crystal & space group & functional & remark & total moment μ$_{tot}$ [μB per formula unit] \\
\hline
YFeC$_{2}$ & Amm2 & LDA+U & - & 0.36 \\
SrF$_{2}$ & Amm2 & r²SCAN & - & 0.00 \\
UIrSn$_{2}$ & Immm & LDA & another spin order may be lower & 2.21 \\
K$_{2}$CaMg$_{5}$Sn$_{4}$Sb$_{6}$O$_{30}$ & P3 & r²SCAN+rVV10 & - & 0.00 \\
Cs2PuI2Cl2 & I4/mmm & r²SCAN+rVV10 & - & 6.00 \\
ScFeO3 & Amm2 & mBEEF & not the ground state & 5.0 \\
FeRhPt & I4mm & r²SCAN & not the ground state & 4.46 \\
NaBa$_{2}$Ge$_{2}$ & P4/mbm & r²SCAN & the magnetic order is undecided & 0.35 \\
defect chalcopyrite CdIn2Te4 & I-4 & HSE06+D3 & - & 0.00 \\
Sr$_{16}$Cr$_{7}$W$_{8}$SbO$_{48}$ & P1 & r²SCAN+U & - & 13.00 \\
Zr$_{2}$Mn$_{3}$Co$_{3}$Ir$_{2}$ & R3m & r²SCAN & - & 14.59 \\
Nb$_{3}$Co$_{5}$Ni$_{3}$ & Cm & r²SCAN & another spin order may be lower & 4.28 \\
FeCrO$_{3}$ & Pnma & r²SCAN+U & - & 0.00 \\
LiWO3 & R3c & GGA-PBEsol & - & 0.00 \\
MgSiP$_{2}$ & P$\bar{4}$m2 & r²SCAN & - & 0.00 \\
Mn$_{5}$Ir$_{4}$ & I4/mmm & HSE12s & not the ground state & 21.13 \\
CsBa2Cr2F11 & I4/mmm & GGA-PBE & - & 0.00 \\
ErNiAs & F-43m & PBEsol+U & another spin order may be lower & 3.00 \\
GdAg$_{2}$In & Pm$\bar{3}$m & HISS & another spin order may be lower & 7.67 \\
Suzuki phase Na$_{6}$MnCl$_{8}$ & - & GGA-PBE & other calculations of this phase find no net moment & 5.00 \\
MgZr$_{2}$N$_{2}$Se$_{2}$ & R$\bar{3}$m & r²SCAN & - & 0.00 \\
hexagonal Ce$_{2}$O$_{3}$ & - & HSE & other calculations of this phase find no net moment & 2.0 \\
LiCdBO$_{3}$ & P$\bar{1}$ & r²SCAN & - & 0.00 \\
BaSeO$_{3}$ & Fm$\bar{3}$m & HSE & - & 0.00 \\